Computed values

PBEsol, with HSE06's band energies run on rhombohedral NaBiSe₂ (space group No. 166), carriers: holes finished: full-matrix-element hole mobility along the axis where it is largest = 11 cm²/Vs, hole mobility perpendicular to the c axis in a tetragonal, trigonal or hexagonal crystal = 11 cm²/Vs, c-axis hole mobility (tetragonal, trigonal or hexagonal crystal) = 6 cm²/Vs, weighted mobility of holes = 120 cm²/Vs, τ_m (holes) = 6 fs, thermopower magnitude at a hole density of 10¹⁸ cm⁻³ from the same model = 670 uV/K